orthorhombic Na2LiSc6Nb3N12 (space group Fmm2) | r²SCAN | ΔH_mix relative to LiSc2NbN4 (Fmm2) and NaSc2NbN4 (Fmm2) 0.258 meV/atom